DFT results

[r2SCAN+rVV10] Y4Bi2SbSe (P2/m): distance to the convex hull = 13 meV/atom, cohesive energy E_c = 4.92 eV per atom, density of states at the Fermi energy = 0.26 per eV per atom, bare electronic specific heat coefficient γ = 4.88 mJ/(mol K²), calculated density = 7.00 g cm⁻³, formation energy with SOC = -1.416 eV per atom
[r2SCAN] Y2MgFe2 (P4/mbm): distance to the convex hull = 114 meV/atom, cohesive energy E_c = 3.80 eV per atom, density of states at the Fermi energy = 0.56 per eV per atom, bare electronic specific heat coefficient γ = 6.55 mJ/(mol K²), calculated density = 4.76 g cm⁻³